First-principles data

formula; symmetry; method; result
LiTiPdGa; F-43m; DFT (PBEsol); "elastic tensor component C44 112.6 GPa; Poisson's ratio ν_H in the Hill approximation 0.275; longitudinal wave velocity of the polycrystalline aggregate 5.667 km/s; polycrystalline transverse sound velocity 3.158 km/s; elastic Debye temperature θ_D 435.6 K"
ordered YGa0.5Al0.5; P4/mmm; PET-OMAD-S (machine-learned potential); "elastic tensor component C44 58.19 GPa; Poisson's ratio ν_H in the Hill approximation 0.270; longitudinal wave velocity of the polycrystalline aggregate 4.625 km/s; polycrystalline transverse sound velocity 2.596 km/s; elastic Debye temperature θ_D 305.7 K"
La6MoO12; R-3; SevenNet-l3i5 (machine-learned potential); "elastic tensor component C44 49.07 GPa; Poisson's ratio ν_H in the Hill approximation 0.320"
BaPb2Te3; P-3m1; PET-OMAD-S (machine-learned potential); "elastic tensor component C44 34.84 GPa; Poisson's ratio ν_H in the Hill approximation 0.275; longitudinal wave velocity of the polycrystalline aggregate 2.972 km/s; polycrystalline transverse sound velocity 1.654 km/s; elastic Debye temperature θ_D 165.7 K"